First-principles data

Task: estimate the r2SCAN+rVV10 result for Sr4PbCl10 (space group I4/m, #87).
Answer: cell volume 839.7 Å³, number of atoms in the cell 30 and volume per atom 27.99 Å³